Calculated properties

YSeF in Cmcm, #63
functional: derived from perturbation theory for the dielectric response (r2SCAN)
difference between the two largest principal indices: 0.307